DFT results

| Formula | Space group | Functional | Remark | Result |
|---|---|---|---|---|
| hexagonal Ni3CuInBi | P-6m2 | DFT (LDA) | - | volume of the unit cell 85.03 Å³; number of atoms in the cell 6 |
| orthorhombic Pb3SSe2 | Immm | PET-OMAD-S (machine-learned potential) | - | volume of the unit cell (Z = 2) 330.3 Å³ |
| trigonal AlVO4 | P3_121 | DFT-r2SCAN | - | volume of the unit cell (Z = 3) 278.1 Å³ |
| hexagonal Y3CuAl3Si2 | P-62m | DFT-PBEsol | - | volume of the unit cell 168.2 Å³; number of atoms in the cell 9 |
| orthorhombic CsMg2Zn2As3 | Pmmm | DFT-PBEsol | - | volume of the unit cell (Z = 1) 194.7 Å³ |
| tetragonal GeSi7 | P-4m2 | DFT-PBEsol | - | volume of the unit cell 163.5 Å³; number of atoms in the cell 8 |
| ZrAl6 | Fm-3m | PET-MAD-S 1.6 (machine-learned potential) | - | volume of the unit cell (Z = 4) 521.1 Å³ |
| GeSi2 | I-4m2 | DFT-PBEsol | - | volume of the unit cell 251.9 Å³; number of atoms in the cell 12 |
| Mg3MoAs4 | Pmn21 | DFT-r2SCAN | - | volume of the unit cell (16 atoms) 416.7 Å³ |
| tetragonal NaLaHf2O6 | P4/mmm | WC | - | volume of the unit cell 135.9 Å³; number of formula units Z 1; volume per atom 13.59 Å³ |
| monoclinic CaYbMg4Bi4 | C2/m | DFT-PBEsol | - | volume of the unit cell 581.8 Å³; number of atoms in the cell 20; volume per atom 29.09 Å³ |
| rhombohedral Gd2H4S | R-3m | DFT-r2SCAN | - | volume of the unit cell (hexagonal axes, 21 atoms) 259.3 Å³ |
| Cr4AuGeC2 | P-6m2 | SevenNet-0 (machine-learned potential) | - | volume of the unit cell (8 atoms) 90.49 Å³ |
| tetragonal ZrSiSe | P4/nmm | DFT-r2SCAN | - | volume of the unit cell (Z = 2) 113.5 Å³ |
| rhombohedral Sc2Sb2Te3 | R-3m | DFT (LDA) | - | volume of the unit cell (hexagonal axes, Z = 3) 588.9 Å³ |
| 6H-B Ba3NiSb2O9 | - | r²SCANh | - | volume of the unit cell 414.6 Å³; number of atoms in the cell 30; volume per atom 13.82 Å³ |
| K2AgAuTe2 | P-6m2 | WC | - | volume of the unit cell (Z = 1) 186.7 Å³ |
| monoclinic InAlBSb3 | Cm | DFT-r2SCAN | - | volume of the unit cell (12 atoms) 323.7 Å³ |
| monoclinic MgTa5O12 | C2 | MACE-MPA-0 (machine-learned potential) | doubtful: it relaxed to a cell whose proportions differ from the given one's by over 8% | volume of the unit cell 496.2 Å³; number of formula units Z 2 |
| tetragonal Zn3BeTe4 | I-42m | r²SCAN+rVV10 | - | volume of the unit cell (Z = 2) 425.0 Å³ |
| trigonal MgPtF6 | P-31c | DFT-PBEsol | - | volume of the unit cell 195.2 Å³; number of atoms in the cell 16; volume per atom 12.20 Å³ |
| tetragonal InAlP2 | P-4m2 | DFT (LDA) | - | volume of the unit cell (4 atoms) 88.73 Å³ |
| monoclinic Hf2PtS2Se4 | Cm | rev-vdW-DF2 | - | volume of the unit cell (Z = 2) 413.3 Å³ |
| trigonal CoNi5O6 | P-3m1 | rigid-ion Morse (force field) | - | volume of the unit cell (12 atoms) 111.0 Å³ |